Calculated properties

Task: estimate the G₀W₀@HSE06 result for AlSeF7 (P-1) (start: HSE06).
Answer: minimum direct G0W0 band gap (HSE06 starting point) 10.23 eV and E$_{g}$^dir − E$_{g}$ (HSE06+G0W0) 0.00 eV